Simulation summary

- Cs2ZrTe3O12 (R-3m): DFT (r2SCAN) quadrupole coupling size (Zr) 27.4 MHz, highest NQR line (Zr) 8.21 MHz, field gradient Vzz (Te) -18.3 ×10²¹ V/m², field gradient's asymmetry (Te) 0.30
- KMnCl3·2H2O (P-1): r²SCAN+U quadrupole coupling size (Mn) 13.4 MHz, highest NQR line (Mn) 3.93 MHz
- orthorhombic ordered Zr0.5Ti0.5Rh (Cmcm, orthorhombic): DFT (r2SCAN) quadrupole coupling size (Ti) 11.1 MHz, highest NQR line (Ti) 2.38 MHz
- tetragonal SrCa2SnO (P4/mmm, tetragonal): DFT (r2SCAN) quadrupole coupling size (Ca) 3.13 MHz, highest NQR line (Ca) 0.672 MHz, field gradient Vzz (Sn) 6.12 ×10²¹ V/m², field gradient's asymmetry (Sn) 0.00, field gradient Vzz (O) -1.91 ×10²¹ V/m², field gradient's asymmetry (O) 0.00
- orthorhombic BaPbOS (Pca21, orthorhombic): r²SCAN+rVV10 quadrupole coupling size (S) 10.1 MHz, highest NQR line (S) 5.75 MHz
- trigonal Ba6N3I2Cl (P-3m1, trigonal): r²SCAN+rVV10 quadrupole coupling size (Cl) 1.58 MHz, highest NQR line (Cl) 0.788 MHz
- triclinic C20H14ClNO4 (P-1, triclinic): r²SCAN+rVV10 quadrupole coupling size (Cl) 69.0 MHz, highest NQR line (Cl) 34.5 MHz
- Ba2Pd6As3 (P-62m): DFT (r2SCAN) quadrupole coupling size (As) 44.7 MHz, highest NQR line (As) 22.7 MHz
- tetragonal Ca2AlNbO6 (I4/m, tetragonal): DFT (r2SCAN) quadrupole coupling size (Al) 0.232 MHz, highest NQR line (Al) 0.069 MHz, field gradient Vzz (Nb) 0.71 ×10²¹ V/m², field gradient's asymmetry (Nb) 0.00, quadrupole coupling size (Nb) 5.48 MHz, highest NQR line (Nb) 0.914 MHz
- tetragonal LiLa2Rh4P3 (P-4m2, tetragonal): DFT (r2SCAN) quadrupole coupling size (La) 33.3 MHz, highest NQR line (La) 7.05 MHz
- trigonal YAcCu2Ge2 (P-3m1, trigonal): DFT (r2SCAN) quadrupole coupling size (Cu) 39.8 MHz, highest NQR line (Cu) 19.9 MHz, field gradient Vzz (Ge) -0.44 ×10²¹ V/m², field gradient's asymmetry (Ge) 0.00, quadrupole coupling size (Ge) 2.08 MHz, highest NQR line (Ge) 0.346 MHz
- orthorhombic LaPdZn2Al (Imm2, orthorhombic): DFT (r2SCAN) quadrupole coupling size (Pd) 58.5 MHz, highest NQR line (Pd) 16.8 MHz, field gradient Vzz (Al) -1.42 ×10²¹ V/m², field gradient's asymmetry (Al) 0.61, quadrupole coupling size (Al) 5.03 MHz, highest NQR line (Al) 1.42 MHz